Computed values

Crystal & Functional & Energy above the hull (EAH) [meV/atom] & Cohesive energy (E_coh) [eV per atom] & Mass per unit volume [g cm⁻³] & experiment \\
\hline
alpha-B₆O & r2SCAN & 0.0 & 6.47 & 2.62 & density = 2.65 g/cm³ (B4C type, powder, calculated from cell for B12O2, X-ray density) \\